Computed values

[r2SCAN+D4] P3N3Br6 (space group R3m): density = 2.87 g/cm³, energy above competing phases = 34 meV/atom [lab value: P3N3Br6 (Pnma): density = 3.18 g/cm³ (single crystal, X-ray)]
[r2SCAN+D4] demicheleite-(Cl) (BiSCl): density = 5.87 g/cm³, energy above competing phases = -36 meV/atom [lab value: density = 6.04 g/cm³ (298 K, X-ray)]